{"compound": "Na3MnH7", "space_group": "Fmm2", "method": "r2SCAN shifted to the HSE06 gap", "calculated blueshift of the absorption onset from the bandgap [eV]": 1.17, "threshold energy for direct absorption of 10 per micrometer [eV]": 5.92, "direct optical absorption coefficient α at λ = 589 nm [per μm]": 0.00, "ideal solar conversion efficiency of a 0.5 micron thick PV cell without phonon-assisted absorption [%]": 0.3}
{"compound": "TlSr2FeO5 (thallium strontium iron oxide)", "space_group": "Cmc21", "method": "r2SCAN+U shifted to the HSE06 gap", "calculated blueshift of the absorption onset from the bandgap [eV]": 0.26, "threshold energy for direct absorption of 10 per micrometer [eV]": 3.71, "direct optical absorption coefficient α at λ = 589 nm [per μm]": 0.00, "ideal solar conversion efficiency of a 0.5 micron thick PV cell without phonon-assisted absorption [%]": 5.1}
{"compound": "Tl2BaCeCl8 (thallium barium cerium chloride)", "space_group": "Pmmm", "method": "r2SCAN+rVV10 shifted to the HSE06 gap", "calculated blueshift of the absorption onset from the bandgap [eV]": 0.04, "threshold energy for direct absorption of 10 per micrometer [eV]": 1.32, "direct optical absorption coefficient α at λ = 589 nm [per μm]": 6.7, "ideal solar conversion efficiency of a 0.5 micron thick PV cell without phonon-assisted absorption [%]": 31.8}
{"compound": "Tl3Sm2TbS6 (thallium samarium terbium sulfide)", "space_group": "C2/m", "method": "r2SCAN+rVV10 shifted to the HSE06 gap", "remark": "4f levels left out", "calculated blueshift of the absorption onset from the bandgap [eV]": 0.84, "threshold energy for direct absorption of 10 per micrometer [eV]": 3.72, "direct optical absorption coefficient α at λ = 589 nm [per μm]": 0.00, "ideal solar conversion efficiency of a 0.5 micron thick PV cell without phonon-assisted absorption [%]": 2.7}
{"compound": "TbUSe4 (terbium uranium selenide)", "space_group": "C2/m", "method": "r2SCAN+rVV10 shifted to the HSE06 gap", "remark": "4f levels left out", "calculated blueshift of the absorption onset from the bandgap [eV]": 0.17, "threshold energy for direct absorption of 10 per micrometer [eV]": 2.27, "direct optical absorption coefficient α at λ = 589 nm [per μm]": 5.2, "ideal solar conversion efficiency of a 0.5 micron thick PV cell without phonon-assisted absorption [%]": 23.4}
{"compound": "Ca2AgIrO6", "space_group": "P1", "method": "r2SCAN shifted to the HSE06 gap", "calculated blueshift of the absorption onset from the bandgap [eV]": 0.10, "threshold energy for direct absorption of 10 per micrometer [eV]": 1.69, "direct optical absorption coefficient α at λ = 589 nm [per μm]": 54, "ideal solar conversion efficiency of a 0.5 micron thick PV cell without phonon-assisted absorption [%]": 29.4}
{"compound": "CsRu(PO4)2", "space_group": "R-3", "method": "r2SCAN shifted to the HSE06 gap", "calculated blueshift of the absorption onset from the bandgap [eV]": 0.14, "threshold energy for direct absorption of 10 per micrometer [eV]": 2.56, "direct optical absorption coefficient α at λ = 589 nm [per μm]": 0.00, "ideal solar conversion efficiency of a 0.5 micron thick PV cell without phonon-assisted absorption [%]": 17.9}
{"compound": "Cu4GeP8", "space_group": "I41/a", "method": "r2SCAN shifted to the HSE06 gap", "calculated blueshift of the absorption onset from the bandgap [eV]": 0.29, "threshold energy for direct absorption of 10 per micrometer [eV]": 2.41, "direct optical absorption coefficient α at λ = 589 nm [per μm]": 0.00, "ideal solar conversion efficiency of a 0.5 micron thick PV cell without phonon-assisted absorption [%]": 16.5}
{"compound": "LiSrYSe3 (lithium strontium yttrium selenide)", "space_group": "C2/m", "method": "r2SCAN+rVV10 shifted to the HSE06 gap", "calculated blueshift of the absorption onset from the bandgap [eV]": 0.65, "threshold energy for direct absorption of 10 per micrometer [eV]": 3.42, "direct optical absorption coefficient α at λ = 589 nm [per μm]": 0.00, "ideal solar conversion efficiency of a 0.5 micron thick PV cell without phonon-assisted absorption [%]": 6.3}
{"compound": "Ba4GdCo3O12 (barium gadolinium cobalt oxide)", "space_group": "Cm", "method": "r2SCAN+U shifted to the HSE06 gap", "calculated blueshift of the absorption onset from the bandgap [eV]": 0.21, "threshold energy for direct absorption of 10 per micrometer [eV]": 2.28, "direct optical absorption coefficient α at λ = 589 nm [per μm]": 4.2, "ideal solar conversion efficiency of a 0.5 micron thick PV cell without phonon-assisted absorption [%]": 20.3}
{"compound": "In2Te3", "space_group": "Cm", "method": "r2SCAN+rVV10 shifted to the HSE06 gap", "calculated blueshift of the absorption onset from the bandgap [eV]": 0.62, "threshold energy for direct absorption of 10 per micrometer [eV]": 1.77, "ideal solar conversion efficiency of a 0.5 micron thick PV cell without phonon-assisted absorption [%]": 13.8}
{"compound": "Ca6Co(CN2)2N3", "space_group": "P21212", "method": "r2SCAN shifted to the HSE06 gap", "calculated blueshift of the absorption onset from the bandgap [eV]": 0.00, "threshold energy for direct absorption of 10 per micrometer [eV]": 2.43, "direct optical absorption coefficient α at λ = 589 nm [per μm]": 0.00, "ideal solar conversion efficiency of a 0.5 micron thick PV cell without phonon-assisted absorption [%]": 15.4}